Y2MnSe4 [Fd-3m], (111) surface, ending in half a plane of Y over Mn by r2SCAN+rVV10 => surface energy γ 0.79 J m⁻²
hexagonal TiIrGa [No. 189] by DFT (r2SCAN) => ε$_{2}$ at 0.5 eV excluding the intraband (Drude) term 7.9, ε$_{2}$ at 0.75 eV excluding the intraband (Drude) term 11, ε$_{2}$ at 1 eV excluding the intraband (Drude) term 15, ε$_{2}$ at 1.25 eV excluding the intraband (Drude) term 23, ε$_{2}$ at 1.5 eV excluding the intraband (Drude) term 24, ε$_{2}$ at 2 eV excluding the intraband (Drude) term 32
Au2InSn [Pmmn] by DFT (r2SCAN) => width of the hyperbolic region 0.00 eV, absorptive part ε$_{2}$ of the interband dielectric function averaged from 800 to 2500 nm 51
Rb4HgBr7 [C2/m] by r2SCAN+rVV10 => density of states at the Fermi level with spin-orbit coupling 0.05 per eV per atom
amorphous Al57Si25Mg18 oxide by r2SCAN+rVV10 (remark: a learned potential made the glass; this method failed its lab check; its conductivities tend to be low) => harmonic Allen-Feldman heat conductivity at 300 K 1.29 W m⁻¹ K⁻¹, 300 K thermal diffusivity 0.558 mm²/s
tetragonal ordered Sr$_{0.5}$Ca$_{0.5}$S [No. 123] by r2SCAN+rVV10 => m$_{h}$ (∥ ab) 0.85 mₑ, m$_{h}$* (∥ c) 0.96 mₑ
tetragonal ordered Na$_{0.5}$Li$_{0.5}$ScTe$_{2}$ [No. 82] by DFT (r2SCAN) => lowest zone-centre optic mode frequency (negative when imaginary) 40.55 1/cm
monoclinic Li$_{5}$OsO$_{6}$ [No. 12] by hybrid DFT (HSE06) => maximum absolute site-projected moment within Os spheres 0.42 Bohr magnetons